Calculated properties

We ran r²SCAN on 211 MAX phase Zr2AlC and found that its shear modulus G is 97.9 GPa, its elastic modulus (E) is 235 GPa, its Poisson's ratio is 0.20, its ρ is 5.29 g/cc, its modulus of hydrostatic compression is 131 GPa and its universal elastic anisotropy (AU) is 0.02. Experimentally, it has a density of 5.3 g/cm³ (theoretical density from lattice parameters).
When pyrochlore Tb2Sn2O7 is calculated with r²SCAN, the shear modulus G is 103 GPa, the elastic modulus (E) is 262 GPa, the Poisson's ratio is 0.27, the ρ is 7.84 g/cc, the modulus of hydrostatic compression is 189 GPa and the universal elastic anisotropy (AU) is 0.01.
When CaNd2B15H2 (space group I4/mmm) is calculated with r²SCAN, the shear modulus G is 86 GPa and the elastic modulus (E) is 212 GPa.
When CuRhVS4 (space group Imma) is calculated with r²SCAN, the shear modulus G is 40.4 GPa, the elastic modulus (E) is 108 GPa, the Poisson's ratio is 0.34, the ρ is 4.86 g/cc, the modulus of hydrostatic compression is 110 GPa and the universal elastic anisotropy (AU) is 0.06.
When Ti8C4N (space group R-3m) is calculated with r²SCAN, the shear modulus G is 120 GPa, the elastic modulus (E) is 296 GPa, the Poisson's ratio is 0.23, the ρ is 4.68 g/cc, the modulus of hydrostatic compression is 183 GPa and the universal elastic anisotropy (AU) is 0.32.
When La2Ir7 (space group R-3m) is calculated with r²SCAN, the shear modulus G is 65.9 GPa, the elastic modulus (E) is 179 GPa, the Poisson's ratio is 0.36, the ρ is 16.4 g/cc, the modulus of hydrostatic compression is 210 GPa and the universal elastic anisotropy (AU) is 0.98.
When NaSnN (space group P63mc) is calculated with r²SCAN, the shear modulus G is 36 GPa and the elastic modulus (E) is 91 GPa.
We ran r²SCAN on CaYAu2 (space group P4/mmm) and found that its shear modulus G is 25.9 GPa, its elastic modulus (E) is 68.8 GPa, its Poisson's ratio is 0.33, its ρ is 9.27 g/cc, its modulus of hydrostatic compression is 66.9 GPa and its universal elastic anisotropy (AU) is 0.03.
We ran r²SCAN+rVV10 on Ba2PF (space group P3m1) and found that its shear modulus G is 10.7 GPa, its elastic modulus (E) is 28.8 GPa, its Poisson's ratio is 0.34, its ρ is 4.14 g/cc, its modulus of hydrostatic compression is 30.5 GPa and its universal elastic anisotropy (AU) is 1.2.
We ran r²SCAN on MnIn5 (space group I4/mcm) and found that its shear modulus G is 15.9 GPa, its elastic modulus (E) is 42.7 GPa, its Poisson's ratio is 0.35, its ρ is 7.22 g/cc, its modulus of hydrostatic compression is 45.7 GPa and its universal elastic anisotropy (AU) is 0.10.
We ran r²SCAN on Ti2NiPtAl2 (space group P-6m2) and found that its shear modulus G is 59.2 GPa, its elastic modulus (E) is 158 GPa, its Poisson's ratio is 0.33, its ρ is 7.62 g/cc, its modulus of hydrostatic compression is 154 GPa and its universal elastic anisotropy (AU) is 0.64.
We ran r²SCAN on Mg2RhGe (space group P63/mmc) and found that its shear modulus G is 57.0 GPa, its elastic modulus (E) is 143 GPa, its Poisson's ratio is 0.25, its ρ is 5.38 g/cc, its modulus of hydrostatic compression is 90.2 GPa and its universal elastic anisotropy (AU) is 0.29.
When Sc4P3S (space group Cmmm) is calculated with r²SCAN, the shear modulus G is 74.0 GPa, the elastic modulus (E) is 179 GPa, the Poisson's ratio is 0.21, the ρ is 3.42 g/cc, the modulus of hydrostatic compression is 104 GPa and the universal elastic anisotropy (AU) is 0.27.
When PrTi6Sb7O24 (space group P1) is calculated with r²SCAN, the shear modulus G is 43 GPa and the elastic modulus (E) is 106 GPa.
When Dy2Te4O11 (space group C2/c) is calculated with r²SCAN, the shear modulus G is 42.5 GPa, the elastic modulus (E) is 104 GPa, the Poisson's ratio is 0.23, the ρ is 6.82 g/cc, the modulus of hydrostatic compression is 57.1 GPa and the universal elastic anisotropy (AU) is 1.2.
We ran r²SCAN on Cs2Ta3Br9 (space group C2/m) and found that its shear modulus G is 3 GPa and its elastic modulus (E) is 7 GPa.
When Y2HfN3 (space group P-3m1) is calculated with r²SCAN, the shear modulus G is 151 GPa and the elastic modulus (E) is 363 GPa.
We ran r²SCAN on K2HgSnS4 (space group I-42m) and found that its shear modulus G is 14 GPa and its elastic modulus (E) is 36 GPa.
We ran r²SCAN on Y2Hf2N3 (space group C2/m) and found that its shear modulus G is 114 GPa, its elastic modulus (E) is 278 GPa, its Poisson's ratio is 0.22, its ρ is 9.03 g/cc, its modulus of hydrostatic compression is 163 GPa and its universal elastic anisotropy (AU) is 0.31.
When KBe4(BO3)3 (space group P2/c) is calculated with r²SCAN, the shear modulus G is 67.3 GPa, the elastic modulus (E) is 169 GPa, the Poisson's ratio is 0.26, the ρ is 2.69 g/cc, the modulus of hydrostatic compression is 107 GPa and the universal elastic anisotropy (AU) is 1.3.
We ran r²SCAN on Sc3O3(BO3) (space group Cm) and found that its shear modulus G is 64 GPa and its elastic modulus (E) is 167 GPa.
When Fe2MoO6 (space group Cmc21) is calculated with r²SCAN+U, the shear modulus G is 25 GPa and the elastic modulus (E) is 66 GPa.
We ran r²SCAN on Ni2RhPt (space group I-4m2) and found that its shear modulus G is 98.6 GPa, its elastic modulus (E) is 260 GPa, its Poisson's ratio is 0.32, its ρ is 13.5 g/cc, its modulus of hydrostatic compression is 236 GPa and its universal elastic anisotropy (AU) is 0.84.
We ran r²SCAN on Mn(IO3)2 (space group P21) and found that its shear modulus G is 19.4 GPa, its elastic modulus (E) is 48.3 GPa, its Poisson's ratio is 0.24, its ρ is 4.84 g/cc, its modulus of hydrostatic compression is 23.0 GPa and its universal elastic anisotropy (AU) is 3.0. Experimentally, Mn(IO3)2 (hexagonal) has a density of 4.9 g/cm³ (298 K).